{"compound": "InSc4N3", "space_group": "No. 194", "method": "r2SCAN meta-GGA", "volume-normalized absorption cross section of a small nanosphere in water (400–700 nm) [μm²/μm³]": 22, "volume-normalized absorption cross section of a small nanosphere in water (700–1350 nm) [μm²/μm³]": 9.2}